Computed values

Calculations on SrCuF$_6$ (P-1, triclinic) with r2SCAN meta-GGA yield a Cu quadrupolar coupling constant C$_Q$ (absolute value) of 70.8 MHz and a highest ν$_{NQR}$(Cu) of 35.5 MHz. With r2SCAN meta-GGA, we obtain for Zr2TiAgC (P4/mmm) a Ti quadrupolar coupling constant C$_Q$ (absolute value) of 83.8 MHz, a highest ν$_{NQR}$(Ti) of 18.0 MHz, a V$_{zz}$ at the Ag nucleus of -1.25 ×10²¹ V/m², an Ag quadrupolar asymmetry parameter η$_Q$ of 0.00, a V$_{zz}$ at the C nucleus of -0.29 ×10²¹ V/m² and a C quadrupolar asymmetry parameter η$_Q$ of 0.00. Calculations on Sr$_2$InTeO$_6$ (P2$_1$/c, monoclinic) with r2SCAN meta-GGA yield an In quadrupolar coupling constant C$_Q$ (absolute value) of 19.8 MHz, a highest ν$_{NQR}$(In) of 3.27 MHz, a V$_{zz}$ at the Te nucleus of -0.65 ×10²¹ V/m² and a Te quadrupolar asymmetry parameter η$_Q$ of 0.76. With r2SCAN meta-GGA, we obtain for CuAlSeS (Cc, monoclinic) an Al quadrupolar coupling constant C$_Q$ (absolute value) of 1.24 MHz, a highest ν$_{NQR}$(Al) of 0.362 MHz, a V$_{zz}$ at the Se nucleus of -10.4 ×10²¹ V/m², a Se quadrupolar asymmetry parameter η$_Q$ of 0.69, a V$_{zz}$ at the S nucleus of 3.84 ×10²¹ V/m² and a S quadrupolar asymmetry parameter η$_Q$ of 0.93. With r2SCAN meta-GGA, we obtain for Ag$_4$BrClF$_2$ (Pmmn, orthorhombic) a Cl quadrupolar coupling constant C$_Q$ (absolute value) of 16.4 MHz, a highest ν$_{NQR}$(Cl) of 8.81 MHz, a V$_{zz}$ at the F nucleus of 6.94 ×10²¹ V/m² and a F quadrupolar asymmetry parameter η$_Q$ of 0.07. With r2SCAN meta-GGA, we obtain for CaSnB$_2$S$_6$ (R-3, rhombohedral) a S quadrupolar coupling constant C$_Q$ (absolute value) of 18.2 MHz and a highest ν$_{NQR}$(S) of 10.1 MHz. With r2SCAN meta-GGA, we obtain for Sr$_2$Pd$_6$Si (R-3m, rhombohedral) a Pd quadrupolar coupling constant C$_Q$ (absolute value) of 135 MHz, a highest ν$_{NQR}$(Pd) of 40.5 MHz, a V$_{zz}$ at the Si nucleus of -3.10 ×10²¹ V/m² and a Si quadrupolar asymmetry parameter η$_Q$ of 0.00. Calculations on CoAuAl$_2$ (P4/mmm, tetragonal) with r2SCAN meta-GGA yield an Al quadrupolar coupling constant C$_Q$ (absolute value) of 0.638 MHz and a highest ν$_{NQR}$(Al) of 0.191 MHz. Calculations on Hf2Ni2Pt (P4/mbm) with r2SCAN meta-GGA yield a Ni quadrupolar coupling constant C$_Q$ (absolute value) of 35.8 MHz and a highest ν$_{NQR}$(Ni) of 17.9 MHz. With r2SCAN meta-GGA, we obtain for CuCrZrS$_4$ (Cm, monoclinic) a Cr quadrupolar coupling constant C$_Q$ (absolute value) of 7.50 MHz, a highest ν$_{NQR}$(Cr) of 3.81 MHz, a V$_{zz}$ at the Zr nucleus of 3.38 ×10²¹ V/m², a Zr quadrupolar asymmetry parameter η$_Q$ of 0.67, a Zr quadrupolar coupling constant C$_Q$ (absolute value) of 14.4 MHz and a highest ν$_{NQR}$(Zr) of 4.02 MHz. Calculations on ZrNbO4 (Cmmm) with r2SCAN meta-GGA yield a Nb quadrupolar coupling constant C$_Q$ (absolute value) of 52.1 MHz and a highest ν$_{NQR}$(Nb) of 8.20 MHz. With r2SCAN meta-GGA, we obtain for La$_2$Ru$_2$CP$_2$ (C2/m, monoclinic) a Ru quadrupolar coupling constant C$_Q$ (absolute value) of 27.7 MHz, a highest ν$_{NQR}$(Ru) of 8.13 MHz, a V$_{zz}$ at the C nucleus of -2.64 ×10²¹ V/m², a C quadrupolar asymmetry parameter η$_Q$ of 0.05, a V$_{zz}$ at the P nucleus of -2.64 ×10²¹ V/m² and a P quadrupolar asymmetry parameter η$_Q$ of 0.98.